Simulation summary

| Crystal | Symmetry | Method | Longest I bond length in the first coordination shell [Å] |
|---|---|---|---|
| InI | Cmcm | PBEsol | 3.387 |